{"formula": "TiTaNb2", "sg": "F-43m", "xc": "r²SCAN", "volume of the conventional unit cell [Å³]": 284.0, "number of formula units Z": 4, "volume per atom [Å³]": 17.75}
{"formula": "Ba2HgO2Br2", "sg": "C2/m", "xc": "PBEsol", "cell volume [Å³]": 358.0, "number of formula units Z": 2, "volume per atom [Å³]": 25.57}
{"formula": "ZnSnSbP", "sg": "I212121", "xc": "r²SCAN", "conventional cell volume (16 atoms) [Å³]": 429.0, "volume per atom [Å³]": 26.81}
{"formula": "BeAg2PbS4", "sg": "I-42m, no. 121", "xc": "vdW-DF3-opt2", "unit-cell volume [Å³]": 347.4, "number of formula units Z": 2}
{"formula": "(NH4)2ThW6(S2)6(S6)S2Br14", "sg": "R-3, no. 148", "xc": "HSE06+D3", "unit cell volume (hexagonal axes, 153 atoms) [Å³]": 3521, "volume per atom [Å³]": 23.01}
{"formula": "Sn3Ge4C", "sg": "P3m1, no. 156", "xc": "GFN1-xTB (tight binding)", "volume of the unit cell [Å³]": 187.1, "number of atoms in the cell": 8}
{"formula": "L12 YAl3", "sg": "Pm-3m", "xc": "r²SCAN", "volume of the unit cell (Z = 1) [Å³]": 76.29}
{"formula": "rock-salt MgS", "xc": "PBEsol", "volume of the conventional unit cell [Å³]": 139.0, "number of formula units Z": 4}